Calculated properties

compound  symmetry  functional  cell volume [Å³]  number of atoms in the cell
FeCrGe  P-3m1  DFT-r2SCAN  76.98  6